Computed values

| formula | symmetry | method | unit cell volume [Å³] | number of atoms in the cell |
|---|---|---|---|---|
| CaMg2(PO4)2 | P-3 | DFT (r2SCAN) | 174.1 | 13 |